{"formula": "Ga3AlNAs3", "sg": "Pm", "xc": "GFN1-xTB (tight binding)", "unit cell volume [Å³]": 161.3, "number of atoms in the cell": 8, "volume per atom [Å³]": 20.17}
{"formula": "LaAu3", "sg": "P63/mmc", "xc": "BEEF-vdW", "unit-cell volume (Z = 2) [Å³]": 189.4}
{"formula": "Sr2TiHfO6", "sg": "I4/m", "xc": "DFT-PBE", "conventional cell volume (20 atoms) [Å³]": 262.6}
{"formula": "PdCa2H4", "sg": "I4/mmm", "xc": "DFT-PBEsol", "unit cell volume (Z = 2) [Å³]": 166.8}